Simulation summary

Q: What does DFT-r2SCAN give for SrCd2F6 in P-31m?
A: The electron effective mass is 0.56 mₑ.

Task: estimate the the Boltzmann equation for a metal (r2SCAN, scaled by Ziman's formula, with PBEsol's spin-orbit correction) result for Pd5Au6Sb in P4/mmm (spin-orbit: if heavy).
Answer: resistivity due to phonon scattering at 77 K, calculated with Ziman's formula 3.13 μΩ-cm

Q: What does DFT-HSE06 give for LuGaAl2O6 in P4/mmm?
A: The electronic density of states near the Fermi level (within about 0.2 eV) is 0.091 states/eV per atom.

Task: estimate the DFT (LDA) result for In3Al2P5 in Imm2.
Answer: electron effective mass 0.11 mₑ

Q: What does DFT-PBEsol give for corundum-type Ga2O3 (+1.5% shear, axes [0001] and [11-20])?
A: The elastic strain energy is 0.556 meV per atom and the shearing stress is 1.205 GPa.

Q: What does DFT-r2SCAN give for BaZr2F10 in C2/c?
A: The DOS effective mass md* of the conduction band is 6.1 mₑ, the Nc at 300 K is 3.8e+20 cm^-3, the gap to the next-higher conduction band is 0.02 eV, the effective mass (holes) is 30 mₑ, the density-of-states mass md* for holes is 20 mₑ and the effective density of states in the valence band at 300 K is 2.3e+21 cm^-3.

Q: What does DFT-r2SCAN give for Sr3Ag4Al2 in C2/m?
A: The interband imaginary permittivity ε″ at 0.5 eV is 79, the interband imaginary permittivity ε″ at 0.75 eV is 55, the interband imaginary permittivity ε″ at 1 eV is 33, the interband imaginary permittivity ε″ at 1.25 eV is 24, the interband imaginary permittivity ε″ at 1.5 eV is 22 and the interband imaginary permittivity ε″ at 2 eV is 14.

Task: estimate the DFT-r2SCAN result for SrIr3Zn2 in P6/mmm.
Answer: Zn quadrupolar coupling magnitude 28.4 MHz and highest Zn NQR frequency 8.51 MHz

Task: estimate the DFT-r2SCAN result for Mg4PtSn3 in P4/mmm.
Answer: K0 58 GPa

Q: What does r2SCAN+rVV10 give for K3AlSe3 in P21/c?
A: The C44 is 7.9 GPa, the C55 is 9.8 GPa, the C66 is 6.9 GPa, the C15 is 3.3 GPa, the C25 is -2.5 GPa and the C35 is 3.4 GPa.

Task: estimate the DFT-r2SCAN result for Rb3Y18Sn4Se17 in Cm.
Answer: heat of formation -1.82 eV/atom

Task: estimate the r2SCAN+rVV10 result for LiHgO in C2/m.
Answer: me* at 25° from [101] 0.31 mₑ, me* at 18° from [10−1] 0.70 mₑ and electron effective mass along [010] 0.72 mₑ

Q: What does r2SCAN+U shifted to the HSE06 gap give for MnVO3 in Cmcm?
A: The n(0) is 1.95, the high-frequency relative permittivity is 3.79, the RI at 589 nm is 2.02, the birefringence Δn at long wavelengths is 0.214, the Δn at 589 nm is 0.233 and the Abbe number Vd is 17.

Q: What does DFT-r2SCAN give for GdRh5 in P6/mmm?
A: The L* value is 85, the CIELAB red-green coordinate a* is 1, the CIELAB yellow-blue coordinate b* is 1 and the CIELAB chroma is 1.

Q: What does r2SCAN+rVV10 give for C16H16CaO5S in Cmc21?
A: The S 3p electron count per atom (filled states) is 2.7 and the barycentre of the filled part of the S 3p band referenced to the valence band edge Ev is -4.11 eV.

Q: What does r2SCAN+rVV10 give for DyPSeS3 in P-1?
A: The EFG Vzz (P) is -1.95 ×10²¹ V/m², the η of the EFG at P is 0.39, the EFG Vzz (Se) is 42.2 ×10²¹ V/m² and the η of the EFG at Se is 0.05.